Q: What does r2SCAN give for ZrSi₂ on top of Ga₂AsSb (001)?
A: The interface energy E_int is 0.00 J m-2.

Task: estimate the r²SCAN+rVV10 result for Fm-3m NaBr(100) on Pbam Bi2Al4O9(100), fit 2.
Answer: W_sep 0.119 J m-2, shortest interatomic distance across the interface 3.30 Å and interface dipole potential -0.270 eV

Task: estimate the r2SCAN result for CrAl₂ (Cmcm).
Answer: electric field gradient (EFG) Vzz at chromium nuclei -1.12 ×10²¹ V/m², ηQ(Cr) 0.42, magnitude of the Cr quadrupole coupling constant 4.05 MHz and highest nuclear quadrupole resonance frequency of chromium 2.08 MHz

Task: estimate the r²SCAN+U+rVV10 result for KMnSnCl5 (C2/c).
Answer: mh at 3° to [001] 0.70 m_0, hole eff. mass (b direction) 4.5 m_0 and hole effective mass at 3° from the normal to the bc plane 9.4 m_0